At the AM05 level, Ta₂Zn₃Pt₃ intermetallic (Pmc2₁) (m/n superlattice, m = 2, n = 2) shows an average DOS within approximately ±0.4 eV of the Fermi level of 0.522 states/eV per atom.
At the r2SCAN level, Ta₄AuGa intermetallic (I422) shows an average DOS within approximately ±0.4 eV of the Fermi level of 0.562 states/eV per atom.
According to HSE06, a neutral C vacancy (V_{C}) (site 5 of 5) in Si₈C₇Ge (Pmm2) (64-atom simulation cell) has an average DOS within approximately ±0.4 eV of the Fermi level of 0.074 states/eV per atom.
At the rVV10 level, TiMo₃S₂Se₆ (P3m1) (ε_biax = -4.5% in the (0001) plane, all other strains zero) shows an average DOS within approximately ±0.4 eV of the Fermi level of 0.256 states/eV per atom, a ΔE vs. the undeformed cell of 56.45 meV atom⁻¹ and a half-trace of the in-plane stress tensor (compression negative) of -10.28 GPa.
According to r2SCAN, Sn substituting for Ti in TiMnTe4 (P-3m1) (1 in 4) has an average DOS within approximately ±0.4 eV of the Fermi level of 0.437 states/eV per atom, a spin polarisation near the Fermi level of 32.94 % and a highest spin moment of any atom of 3.711 μB.
At the r²SCAN+SOC level, ZrWMo2Si8 (P4/mmm) shows an average DOS within approximately ±0.4 eV of the Fermi level of 0.195 states/eV per atom.
According to r2SCAN, the barium palladium nitride Ba₆PdN (R3̄) has an average DOS within approximately ±0.4 eV of the Fermi level of 0.932 states/eV per atom.
At the HSE06+D3(BJ) level, Br replacing Se (Br_{Se}) (site 1 of 4) in 6R-tantalum(IV) selenide (1 of 16 replaced) (remark: doubtful: the cells may differ in a second way, such as a distortion that only some of them made, so their differences needn't come from the stated change) shows an average DOS within approximately ±0.4 eV of the Fermi level of 0.426 states/eV per atom.
At the HSEsol level, Mg2La3In4 (C2/m) shows an average DOS within approximately ±0.4 eV of the Fermi level of 0.491 states/eV per atom.
At the PBEsol level, Ti₂C (dititanium carbide) (Fd3̄m) shows an average DOS within approximately ±0.4 eV of the Fermi level of 0.521 states/eV per atom.
According to SG4, La₃Ag₃In intermetallic (P1̄) has an average DOS within approximately ±0.4 eV of the Fermi level of 1.101 states/eV per atom.
At the r2SCAN level, a neutral Ge vacancy (V_{Ge}) (site 1 of 6) in Ge₆SiC (R3m) (32-atom simulation cell) shows an average DOS within approximately ±0.4 eV of the Fermi level of 0.195 states/eV per atom.
According to WC, rock-salt titanium(IV) carbide has an average DOS within approximately ±0.4 eV of the Fermi level of 0.159 states/eV per atom.
According to HSE12s, Ba₂Au₄ZnGaIn₂ (C222) has an average DOS within approximately ±0.4 eV of the Fermi level of 0.492 states/eV per atom.
According to HSE06, Zn replacing Pd (Zn_{Pd}) in strontium rhodium palladium phosphide SrRhPdP₂ (I4̄m2) (1 of 5 replaced) has an average DOS within approximately ±0.4 eV of the Fermi level of 0.419 states/eV per atom.
According to r2SCAN, MoIr2Co (Ama2) has an average DOS within approximately ±0.4 eV of the Fermi level of 0.580 states/eV per atom, a spin polarisation near the Fermi level of 4.55 % and a highest spin moment of any atom of 1.570 μB.